hexagonal CuNiSr2As2 in P-6m2, with the lattice vectors of Sr2NiCuP2 by PBEsol (remark: doubtful) → 300 K lattice-scattering resistivity along c 895.3 uOhm cm